Calculations on Ga2Cu2Te3Se [C2] with DFT-r2SCAN yield a conduction band edge slope dE_c/dT at 300 K with fixed lattice parameters of -0.16 meV/K, a ZPR_c at fixed lattice constants of -14 meV and a fixed-lattice ΔE_CBM(300 K) of -52 meV.

With DFT-r2SCAN, we obtain for Mo2TeS3 [P3m1] a conduction band edge slope dE_c/dT at 300 K with fixed lattice parameters of -0.13 meV/K, a ZPR_c at fixed lattice constants of -25 meV and a fixed-lattice ΔE_CBM(300 K) of -51 meV.

With DFT-r2SCAN, we obtain for MoMgN2 [P63/mmc] a conduction band edge slope dE_c/dT at 300 K with fixed lattice parameters of -0.13 meV/K, a ZPR_c at fixed lattice constants of -61 meV and a fixed-lattice ΔE_CBM(300 K) of -81 meV.

With DFT-r2SCAN, we obtain for zirconium orthosilicate [I41/amd] a conduction band edge slope dE_c/dT at 300 K with fixed lattice parameters of -0.25 meV/K, a ZPR_c at fixed lattice constants of -335 meV and a fixed-lattice ΔE_CBM(300 K) of -367 meV.